DFT results

## Cd7ZnSeTe7 (space group R3m)
DFT (r2SCAN) results
volume of the conventional unit cell (hexagonal axes): 1612 Å³
number of formula units Z: 3

## BiO2Sc (space group R-3m, no. 166)
r²SCAN+rVV10 results
volume of the conventional unit cell (hexagonal axes): 189.7 Å³
number of formula units Z: 3
volume per atom: 15.81 Å³

## zirconium diselenide (space group I41/amd, no. 141)
DFT-LDA results
volume of the conventional unit cell (Z = 4): 296.5 Å³
volume per atom: 24.70 Å³

## rock-salt sodium fluoride (space group Fm-3m, no. 225)
PBE+D3 results
volume of the conventional unit cell: 99.27 Å³
number of formula units Z: 4
volume per atom: 12.41 Å³

## zinc-blende indium arsenide (space group F-43m, no. 216)
BLYP results
volume of the conventional unit cell (Z = 4): 254.3 Å³
volume per atom: 31.79 Å³

## Ag3Li2 (space group I4/mmm, no. 139)
MACE-MPA-0 (machine-learned potential) results
volume of the conventional unit cell (10 atoms): 165.7 Å³

## Ge5SSe3Te (space group R3m, no. 160)
DFT (PBEsol) results
remark: doubtful: it relaxed to a cell whose proportions differ from the given one's by over 8%
volume of the conventional unit cell (hexagonal axes, 30 atoms): 665.3 Å³

## RhAlCu6 (space group P4/mmm)
PET-OMat-S (machine-learned potential) results
volume of the conventional unit cell: 99.57 Å³
number of atoms in the cell: 8

## YVAl6 (space group I4mm)
PET-OMat-S (machine-learned potential) results
volume of the conventional unit cell (Z = 2): 274.8 Å³

## S6Sb3Y (space group P21/m, no. 11)
DFT (r2SCAN) results
volume of the conventional unit cell (Z = 2): 496.2 Å³

## Ba2Cu3O7Sr (space group Pmmm, no. 47)
DFT (r2SCAN) results
volume of the conventional unit cell (Z = 1): 177.2 Å³
volume per atom: 13.63 Å³

## Mo3Ni2C (space group P4132)
DFT (PBE) results
volume of the conventional unit cell (Z = 4): 297.8 Å³
volume per atom: 12.41 Å³

## MgMnBi2 (space group P4/nmm)
DFT (PBEsol) results
volume of the conventional unit cell: 189.8 Å³
number of formula units Z: 2

## CoNiPd (space group Imm2)
EAM (force field) results
volume of the conventional unit cell (Z = 2): 75.00 Å³

## GeSi5 (space group I-4m2, no. 119)
DFT (PBE) results
volume of the conventional unit cell: 252.2 Å³
number of atoms in the cell: 12

## As2CuIn3Se2 (space group Pm, no. 6)
r²SCAN+rVV10 results
volume of the conventional unit cell (Z = 1): 209.8 Å³

## CuPdTiY (space group F-43m, no. 216)
MS1 results
volume of the conventional unit cell: 291.5 Å³
number of formula units Z: 4

## CuOSSr (space group Pm, no. 6)
MACE-MPA-0 (machine-learned potential) results
volume of the conventional unit cell (8 atoms): 144.2 Å³

## Cu3RuY4 (space group P4/mmm, no. 123)
DFT (PBEsol) results
volume of the conventional unit cell (8 atoms): 158.4 Å³
volume per atom: 19.80 Å³

## AgPdSbTe3 (space group Pnma, no. 62)
r²SCAN+rVV10 results
volume of the conventional unit cell: 637.9 Å³
number of atoms in the cell: 24

## LiYSSe (space group R3m)
WC results
volume of the conventional unit cell (hexagonal axes): 251.4 Å³
number of formula units Z: 3

## Ba5CaO18Sr2Ta4 (space group P-6, no. 174)
DFT (PBEsol) results
volume of the conventional unit cell: 481.6 Å³
number of formula units Z: 1

## Br6Fr2KSc (space group Fm-3m, no. 225)
r²SCAN+rVV10 results
volume of the conventional unit cell (Z = 4): 1485 Å³
volume per atom: 37.13 Å³

## Se2Te2TiW (space group P3m1, no. 156)
optB88-vdW results
volume of the conventional unit cell (6 atoms): 150.2 Å³